compound & symmetry & system & method & remark & result \\
\hline
BaNbVO₆ & P3 & - & r²SCAN & - & shear modulus 36.4 GPa; Young's modulus 95.8 GPa; Poisson ratio 0.32; density 4.69 g/cm³; hydrostatic bulk modulus 80.2 GPa; universal anisotropy index 2.0 \\
YRe₂Ga₂C & P4/mmm & lattice fixed to that of YMn₂Ga₂C & HISS & - & lowest optical phonon at the zone centre (negative if imaginary) 71.62 cm⁻¹ \\
LiScS₂ & P3m1 & - & r²SCAN+rVV10 & - & formation energy -2.00 eV per atom \\
Al₂VF₉ & P3̄m1 & - & r²SCAN+U & - & gap slope with pressure -6.4 meV/GPa; calculated gap slope with log volume 0.82 eV; calculated least direct gap slope with log volume 0.58 eV; log moment slope with log volume 0.04; hydrostatic bulk modulus 128 GPa \\
CuInAl₄Se₈ & C2 & - & r²SCAN & - & electrons per atom (filled shells, Cu 3d) 9.8; band centre from the valence band top (filled shells, Cu 3d) -0.93 eV; electrons per atom (filled shells, In 5s) 1.0; band centre from the valence band top (filled shells, In 5s) -6.76 eV; electrons per atom (filled shells, In 5p) 1.5; electrons per atom (filled shells, Al 3p) 1.6 \\
Ag2SnTeS2 & Cmc21 & - & r²SCAN+SOC & The undoped crystal's own electrons and holes change the coefficient by 10 μV/K or more up to 10¹⁸ per cm³ at 600 K and up to 10¹⁹ at 900 K, and the second set's often at heavier doping and lower temperature too. Those values, of which some even have their sign reversed, hang on the gap, and on giving electrons and holes the same relaxation time. r2SCAN usually makes a gap too narrow. HSE06 gives these bands a gap of 1.06 eV & undoped conductivity over relaxation time (c, 300 K) 7.2e-05 ×10¹⁸ per Ω m s; undoped conductivity over relaxation time (c, 600 K) 0.034 ×10¹⁸ per Ω m s; undoped conductivity over relaxation time (c, 900 K) 0.33 ×10¹⁸ per Ω m s \\
C₁₅H₁₁FO & Cc & - & r²SCAN+rVV10 & - & field gradient Vzz (O) -17.3 ×10²¹ V/m²; field gradient's asymmetry (O) 0.14; quadrupole coupling size (O) 10.7 MHz; highest NQR line (O) 3.21 MHz; field gradient Vzz (F) 27.2 ×10²¹ V/m²; field gradient's asymmetry (F) 0.21 \\
TiN in contact with ZnS(110) & - & - & r²SCAN & - & interface energy 1.52 J/m² \\
BeCd₂Zn₂S₅ & Imm2 & - & PBEsol & - & volume 20.1 Å³ per atom \\
Zr₅FeSb₂ & I4/mcm & - & r²SCAN & - & mean spins with what they induce (Fe) 2.78 μB \\
Fe₆SnSe₁₄ & P1̄ & spin-unpolarized & r²SCAN+rVV10 & - & formation energy -0.30 eV per atom \\
Ag₃AuCu₂Sn₂ & Amm2 & - & HISS & - & calculated band gap 0.00 eV \\
HoPdSn & Pnma & - & r²SCAN & - & electron phonon coupling lambda 0.45; three lowest branches share of lambda 19 %; superconducting temperature without 4f moments 0.39 K; superconducting temperature anisotropic without 4f moments 0.43 K; superconducting temperature by McMillan's formula without 4f moments 0.44 K; superconducting temperature by Allen and Dynes formula without 4f moments 0.45 K \\
Si₀.₆₂Ca₀.₃₈O₁.₁₃₈N₀.₃₂₁ glass & - & - & r²SCAN+rVV10 & a learned potential made the glass & harmonic heat capacity (100 K) 0.271 J/(g K); harmonic heat capacity (150 K) 0.423 J/(g K); harmonic heat capacity (200 K) 0.545 J/(g K); harmonic heat capacity (250 K) 0.642 J/(g K); harmonic heat capacity (300 K) 0.721 J/(g K); harmonic heat capacity (400 K) 0.836 J/(g K) \\
Cs₃CeF₇ & Cm & - & r²SCAN & - & nearest neighbours (Ce–F) 2.22 Å; nearest neighbours (Cs–F) 2.91 Å \\
LaAu(CO₃)₂ & C2/c & - & r²SCAN & - & elastic constant (C44) 6.0 GPa; elastic constant (C55) 19.0 GPa; elastic constant (C66) 63.3 GPa; elastic constant (C15) -3.3 GPa; elastic constant (C25) -5.4 GPa; elastic constant (C35) 45.7 GPa \\
Ag₃ZnAl₂ & Imma & - & r²SCAN & - & nearest neighbours (Ag–Al) 2.78 Å; nearest neighbours (Ag–Zn) 2.80 Å \\
CrNiPt₆ & P4/mmm & - & r²SCAN+SOC & - & orbital moments (spins along c, Cr) 0.088 μB; orbital moments (spins along a, Cr) 0.094 μB \\
GeSeS & Pmm2 & holes & HSE06+SOC & - & highest power factor over relaxation time (300 K) 15 ×10¹⁰ W/(m K² s); highest power factor over relaxation time (600 K) 31 ×10¹⁰ W/(m K² s); highest power factor over relaxation time (900 K) 48 ×10¹⁰ W/(m K² s) \\
Sc₂ZrZn₈ & Immm & - & r²SCAN & - & interband ε2 (0.5 eV) 71; interband ε2 (0.75 eV) 50; interband ε2 (1 eV) 38; interband ε2 (1.25 eV) 25; interband ε2 (1.5 eV) 20; interband ε2 (2 eV) 22 \\
CsRhF5 & Imma & - & r²SCAN & - & magnetic moment 0.00 μB per atom \\
Zn₃BeS₄ & P4̄3m & - & r²SCAN & signs depend on the cell's orientation & Pockels coefficient (r41) -1.21 pm/V \\
RhZnAl₂ & I4̄m2 & - & r²SCAN & - & permittivity at 633 nm (ε1) 1.8; permittivity at 633 nm (ε2) 15 \\
Ca2HgO2Cl2 & C2/m & - & r²SCAN & - & distance to the next valence band 0.00 eV \\